DFT results

Pd15ZnBi4 (P4/mmm) | r2SCAN meta-GGA | theoretical band gap: 0.00 eV
Ba2Pd2Si (Fdd2) | HSE06 hybrid DFT | theoretical band gap: 0.00 eV